First-principles data

Formula & Symmetry & Theory & Result \\
\hline
Mg2GeSi & Amm2 & r²SCAN & cell volume V (8 atoms) 152.8 Å³ \\
Zr2GaC & R3m & LDA & unit cell volume (hexagonal axes, Z = 3) 194.4 Å³ \\
tiemannite (HgSe) & - & Stillinger-Weber (force field) & cell volume 225.2 Å³; number of atoms in the cell 8 \\
Ta2FeTe6 & C2/m & r2SCAN+rVV10 & cell volume V 932.8 Å³; number of formula units Z 4; volume per atom 25.91 Å³ \\
AlGaAg & P3m1 & r²SCAN & volume of the unit cell 50.01 Å³; number of formula units Z 1 \\
Al8Cu9Rh & R-3m & r²SCAN & unit cell volume (hexagonal axes, 54 atoms) 736.0 Å³ \\
CuCoFe2 & Pmmm & SevenNet-l3i5 (machine-learned potential) & volume of the unit cell (Z = 1) 47.55 Å³; volume per atom 11.89 Å³ \\
WLaN3 & P2_1/m & MS0 & unit cell volume 168.1 Å³; number of formula units Z 2 \\